Calculated properties

r2SCAN+rVV10 gives amorphous Nb0.39Hf0.33Zr0.28O2.2 (remark: a learned potential made the glass) a vibrational entropy at 300 K of 2.31 k_B per atom and a zero-point energy of 70.1 meV/atom.
r2SCAN predicts that tetragonal Ca2Au3ZnSi4 [P-4m2, tetragonal] has an energy above hull of 36 meV/atom, a cohesive energy of 3.92 eV/atom, a states at Fermi level of 0.26 per eV per atom, an unenhanced Sommerfeld coefficient of 6.0 mJ/(mol K²), a density of 7.60 g/cm³ and a formation energy with spin-orbit coupling of -0.487 eV/atom.
r2SCAN gives Gd4GeO8 [Pnma] an isochoric heat capacity (50 K) of 49 J/(mol K), an isochoric heat capacity (100 K) of 120 J/(mol K), an isochoric heat capacity (200 K) of 212 J/(mol K), an isochoric heat capacity (298 K) of 259 J/(mol K), an isochoric heat capacity (600 K) of 304 J/(mol K) and an isochoric heat capacity (1000 K) of 316 J/(mol K).
r2SCAN gives orthorhombic Ca3Sn13 [Amm2, orthorhombic] an energy above hull of 126 meV/atom, a cohesive energy of 3.22 eV/atom, a states at Fermi level of 0.40 per eV per atom, an unenhanced Sommerfeld coefficient of 15.0 mJ/(mol K²), a density of 6.28 g/cm³ and a formation energy with spin-orbit coupling of -0.180 eV/atom.
r2SCAN predicts that orthorhombic Ca2GaGe [Amm2, orthorhombic] has an energy above hull of 0.0 meV/atom, a cohesive energy of 3.42 eV/atom, a states at Fermi level of 0.26 per eV per atom, an unenhanced Sommerfeld coefficient of 2.44 mJ/(mol K²) and a density of 3.64 g/cm³.
r2SCAN gives Zr0.45Si0.29Ti0.2Mo0.06 glass (remark: a learned potential made the glass) a states at Fermi level of 0.80 per eV per atom and a bare Sommerfeld coefficient of 2.3 ×10⁻⁴ k_B/K per atom.
r2SCAN predicts that Pd3Au2In3 [P63/mcm] has an energy above hull of 86 meV/atom, a cohesive energy of 3.66 eV/atom, a states at Fermi level of 0.41 per eV per atom, an unenhanced Sommerfeld coefficient of 7.68 mJ/(mol K²), a density of 11.7 g/cm³ and a formation energy with spin-orbit coupling of -0.368 eV/atom.
r2SCAN+rVV10 predicts that tetragonal Rb2ZnGeSe4 [I-42m, tetragonal] has a vibrational entropy (50 K) of 52.8 J/(mol K), a vibrational entropy (100 K) of 135.2 J/(mol K), a vibrational entropy (200 K) of 251.2 J/(mol K), a vibrational entropy (298 K) of 326.4 J/(mol K), a vibrational entropy (600 K) of 462.4 J/(mol K) and a vibrational entropy (1000 K) of 564.0 J/(mol K).
r2SCAN gives α-Y2TiO5 an isochoric heat capacity (50 K) of 16.8 J/(mol K), an isochoric heat capacity (100 K) of 58.4 J/(mol K), an isochoric heat capacity (200 K) of 121.6 J/(mol K), an isochoric heat capacity (298 K) of 153.6 J/(mol K), an isochoric heat capacity (600 K) of 184.8 J/(mol K) and an isochoric heat capacity (1000 K) of 194.4 J/(mol K).
r2SCAN gives monoclinic AgAuSe2 [P2_1/c, monoclinic] an energy above hull of 19 meV/atom, a cohesive energy of 2.95 eV/atom, a states at Fermi level of 0.23 per eV per atom, an unenhanced Sommerfeld coefficient of 2.20 mJ/(mol K²), a density of 8.38 g/cm³ and a formation energy with spin-orbit coupling of -0.119 eV/atom.
r2SCAN predicts that monoclinic Fe4CoNi [C2/m, monoclinic] has an energy above hull of 29 meV/atom, a cohesive energy of 4.77 eV/atom, a states at Fermi level of 0.73 per eV per atom, an unenhanced Sommerfeld coefficient of 10.32 mJ/(mol K²) and a density of 8.16 g/cm³.
r2SCAN, harmonic predicts that cubic Sc3ZrN4 [Pm-3m, cubic] (element: Zr) has a ratio of the lowest phonon gap's upper edge to its lower (1 if there is no gap) by r2SCAN of 1, a zero-point energy by r2SCAN of 70.1 meV per atom, a vibrational entropy at 298 K by r2SCAN of 123.2 J/(mol K), a mean frequency of Zr's vibrations by r2SCAN of 215 cm⁻¹, a mean force constant of Zr by r2SCAN of 275 N/m and a root-mean-square displacement of Zr along one axis at 0 K by r2SCAN of 0.0309 Å.
r2SCAN+rVV10 gives CsMnThS3 [Cmcm] an energy above hull of 48 meV/atom, a cohesive energy of 5.02 eV/atom, a states at Fermi level of 0.20 per eV per atom, an unenhanced Sommerfeld coefficient of 2.88 mJ/(mol K²), a density of 5.09 g/cm³ and a formation energy with spin-orbit coupling of -1.719 eV/atom.
PBEsol+DMFT predicts that tetragonal ZrNi8 [I4/mmm, tetragonal] has an electronic heat capacity coefficient γ of 67.968 mJ/(mol K²).
PBEsol+DMFT at 600 K with a fixed double counting gives hexagonal dipalladium silicide (Pd2Si) a magnetic ions' share of the states at the poorer edge of the gap by DMFT, taken as 0 if there is no gap or a wide band sets it of 0.00 % and an electronic heat capacity coefficient by DMFT of 1.317 mJ/(mol K²). In the lab, it shows a Sommerfeld coefficient of 1.659 mJ/(mol K²) (low-temperature specific heat).
PBEsol+DMFT gives tetragonal Mg2Ni4C [I4_1/amd, tetragonal] an electronic heat capacity coefficient γ of 12.033 mJ/(mol K²).